Computed values

Compound & Space group & System & Functional & Result \\
\hline
calcium ruthenium aluminum boride CaRu$_{2}$Al$_{2}$B & #123 & Ru-99 Mossbauer data & r2SCAN & Ru isomer shift relative to Ru metal -0.26 mm/s; eQV_zz(Ru) 0.69 mm/s; zz component of the Ru electric-field-gradient tensor in its principal axis system 8.93 ×10²¹ V/m²; ruthenium electric field gradient (EFG) asymmetry parameter 0.47 \\
V-Ni-Ru-Ga compound VNiRuGa & #216 & Ru-99 Mossbauer data & r2SCAN & Ru isomer shift relative to Ru metal -0.20 mm/s; eQV_zz(Ru) 0.00 mm/s \\
Y5Ru2Bi & I4/mcm & 99Ru Mössbauer spectrum & r2SCAN & Ru isomer shift relative to Ru metal 0.19 mm/s; eQV_zz(Ru) -0.49 mm/s; zz component of the Ru electric-field-gradient tensor in its principal axis system -6.30 ×10²¹ V/m²; ruthenium electric field gradient (EFG) asymmetry parameter 0.49 \\
lanthanum ruthenium fluoride LaRuF$_{6}$ & #225 & Ru-99 Mossbauer data & r2SCAN & Ru isomer shift relative to Ru metal -0.78 mm/s; eQV_zz(Ru) -1.91 mm/s; zz component of the Ru electric-field-gradient tensor in its principal axis system -24.7 ×10²¹ V/m²; ruthenium electric field gradient (EFG) asymmetry parameter 0.00 \\
La-Ru-Rh compound La$_{8}$RuRh$_{3}$ & #21 & Ru-99 Mossbauer data & r2SCAN & Ru isomer shift relative to Ru metal 0.40 mm/s; eQV_zz(Ru) 0.11 mm/s; zz component of the Ru electric-field-gradient tensor in its principal axis system 1.37 ×10²¹ V/m²; ruthenium electric field gradient (EFG) asymmetry parameter 0.00 \\
copper indium ruthenium oxide Cu$_{2}$InRuO$_{6}$ & #15 & Ru-99 Mossbauer data & r2SCAN & Ru isomer shift relative to Ru metal 0.05 mm/s; eQV_zz(Ru) 0.48 mm/s; zz component of the Ru electric-field-gradient tensor in its principal axis system 6.14 ×10²¹ V/m²; ruthenium electric field gradient (EFG) asymmetry parameter 0.97 \\
Sc$_{3}$Ru$_{3}$Ge$_{2}$Si & #189 & Ru-99 Mossbauer data & r2SCAN & Ru isomer shift relative to Ru metal -0.34 mm/s; eQV_zz(Ru) 0.53 mm/s; zz component of the Ru electric-field-gradient tensor in its principal axis system 6.85 ×10²¹ V/m²; ruthenium electric field gradient (EFG) asymmetry parameter 0.28 \\
La-Ru-In compound La$_{6}$RuIn$_{2}$ & #189 & Ru-99 Mossbauer data & r2SCAN & Ru isomer shift relative to Ru metal 0.18 mm/s \\
yttrium ruthenium rhodium carbide YRu$_{2}$RhC & #123 & Ru-99 Mossbauer data & r2SCAN & Ru isomer shift relative to Ru metal -0.36 mm/s; eQV_zz(Ru) 0.42 mm/s; zz component of the Ru electric-field-gradient tensor in its principal axis system 5.48 ×10²¹ V/m²; ruthenium electric field gradient (EFG) asymmetry parameter 0.25 \\